| Compound | Space group | Functional | Theoretical energy gap [eV] |
|---|---|---|---|
| rhombohedral LiBaBr3 | R-3c, No. 167 | r²SCAN+rVV10 | 4.78 |